{"compound": "CaAu₂Al", "space_group": "R-3m", "method": "MACE-MPA-0 (machine-learned potential)", "volume of the conventional unit cell (hexagonal axes) [Å³]": 260.8, "number of atoms in the cell": 12}
{"compound": "MnFe2Pd4Pt5", "space_group": "Pmm2", "method": "SevenNet-l3i5 (machine-learned potential)", "volume of the conventional unit cell [Å³]": 178.6, "number of atoms in the cell": 12}